Computed values

L12 ScAl3 [Pm-3m], at 10 GPa
functional: GGA-PBEsol
resistivity ρ at 300 K: 4.6 micro-ohm cm